First-principles data

- LiSr4Mo3O12 [Im-3m]: r2SCAN+U mean Bader basin volume (Li) 3.0 Å³, mean Bader basin volume (Sr) 16.3 Å³, mean Bader basin volume (Mo) 8.9 Å³, mean Bader basin volume (O) 13.2 Å³
- Y4C7 [P21/c], hole-type charge carriers: HSE06 with spin–orbit coupling highest power factor over relaxation time (with a coefficient of at least 100 microvolt per K, 300 K) 6.9 ×10¹⁰ W/(m K² s)